First-principles data

formula, symmetry, functional, result
Sn3Pt4Sr2Si, P-4m2, r2SCAN, absorption of a small sphere in water (400 to 700 nm) 31 μm²/μm³; absorption of a small sphere in water (700 to 1350 nm) 5.1 μm²/μm³
Ga3InPSb2As, Pmm2, r2SCAN+D3(BJ), volume 26.0 Å³ per atom